DFT results

When NiPt5Fe2 (I4/mmm, No. 139) is calculated with PBEsol, the lowest zone-center optical phonon frequency (negative if imaginary) is 60.93 cm⁻¹.